According to HSE06, MnAl2S2Se2 (P1, no. 1) has a unit cell volume (Z = 1) of 166.5 Å³. At the r2SCAN level, Zr4PtIn3 (P4/mmm, no. 123) shows a unit cell volume (8 atoms) of 168.2 Å³. According to r2SCAN, HfZnAl2 (P3121, no. 152) has a unit cell volume (12 atoms) of 196.3 Å³ and a volume per atom of 16.36 Å³. At the r2SCAN level, LiAuF4 (C2/m, no. 12) shows a unit cell volume of 153.7 Å³, a number of atoms in the cell of 12 and a volume per atom of 12.81 Å³. At the PBEsol level, In3GaAsSb3 (Pmm2, no. 25) shows a unit cell volume of 251.8 Å³ and a number of atoms in the cell of 8. At the r2SCAN level, TiNb2Ge (Cmcm, no. 63) shows a unit cell volume (16 atoms) of 266.9 Å³ and a volume per atom of 16.68 Å³. At the BEEF-vdW level, TiAgGe2 (P4/nmm, no. 129) shows a unit cell volume of 136.9 Å³ and a number of atoms in the cell of 8. According to EAM (force field), Ta6NiPt3 (Amm2) has a unit cell volume of 334.9 Å³ and a number of atoms in the cell of 20. At the SevenNet-l3i5+D3(BJ) (machine-learned potential) level, TiSi3O8 (P3m1, no. 156) shows a unit cell volume (Z = 1) of 226.5 Å³. At the GFN1-xTB (tight binding) level, ordered Si0.25Ge0.75 (P-4m2, no. 115) shows a unit cell volume (4 atoms) of 94.88 Å³. According to r2SCAN, AuSnSb (P213, no. 198) has a unit cell volume of 298.9 Å³ and a number of formula units Z of 4. According to r2SCAN, A15 Ta3Au (Pm-3n) has a unit cell volume of 141.3 Å³ and a number of atoms in the cell of 8. At the PET-OMat-S (machine-learned potential) level, CdZn4Se5 (I-4m2, no. 119) shows a unit cell volume of 495.9 Å³ and a number of formula units Z of 2. According to MACE-MPA-0 (machine-learned potential), MgCaAl4O8 (F-43m, no. 216) has a unit cell volume of 582.6 Å³ and a number of formula units Z of 4. At the LDA level, alpha-SnO (P4/nmm) shows a unit cell volume of 67.67 Å³ and a number of formula units Z of 2. At the vdW-DF-cx level, LaPtNiSn (R3m, no. 160) shows a unit cell volume (hexagonal axes) of 251.7 Å³ and a number of formula units Z of 3. According to PBEsol, BaNiZnAs2 (I-4m2, no. 119) has a unit cell volume (Z = 2) of 203.1 Å³ and a volume per atom of 20.31 Å³. According to PBE, K2CuBiF6 (P4/mmm, no. 123) has a unit cell volume (10 atoms) of 193.1 Å³. According to r2SCAN, La3AsOS2 (C2/m, no. 12) has a unit cell volume (Z = 4) of 707.4 Å³. At the r2SCAN+rVV10 level, NiSe2 (P-3m1, no. 164) shows a unit cell volume of 54.04 Å³, a number of atoms in the cell of 3 and a volume per atom of 18.01 Å³. According to optB86b-vdW, SnTe5 (P2/m, no. 10) has a unit cell volume of 193.5 Å³, a number of formula units Z of 1 and a volume per atom of 32.25 Å³. According to r2SCAN, Sc2MoFe3 (P63/mmc, no. 194) has a unit cell volume (12 atoms) of 184.4 Å³ and a volume per atom of 15.37 Å³. According to vdW-DF3-opt2, NbZrN (P4/nmm, no. 129) has a unit cell volume of 88.25 Å³ and a number of atoms in the cell of 6. According to PBE+D3, TbB4 (P4/mbm, no. 127) has a unit cell volume (20 atoms) of 199.4 Å³. According to PBE+U, CsFeZn3F9 (P-6c2) has a unit cell volume (28 atoms) of 553.0 Å³. At the r2SCAN+rVV10 level, YRu2Ge2 (I4/mmm, no. 139) shows a unit cell volume of 174.8 Å³ and a number of atoms in the cell of 10. At the HSE06 level, Cs16HgZn4P8 (R-3m, no. 166) shows a unit cell volume (hexagonal axes) of 3704 Å³ and a number of atoms in the cell of 87. According to MACE-MPA-0 (machine-learned potential), In6AlGaP8 (Amm2, no. 38) has a unit cell volume of 802.9 Å³, a number of formula units Z of 2 and a volume per atom of 25.09 Å³. According to PBEsol, Na4Mg3ZnAs4 (I-42m, no. 121) has a unit cell volume of 527.6 Å³ and a number of formula units Z of 2. According to PBEsol, Zr2PtSi2 (P4/mbm) has a unit cell volume (Z = 2) of 165.1 Å³. At the Vashishta (force field) level, SiO2 (P21, no. 4) shows a unit cell volume of 172.4 Å³, a number of formula units Z of 4 and a volume per atom of 14.37 Å³. According to LDA+U, CaCu2O3 (Pmmn) has a unit cell volume of 136.5 Å³, a number of formula units Z of 2 and a volume per atom of 11.37 Å³.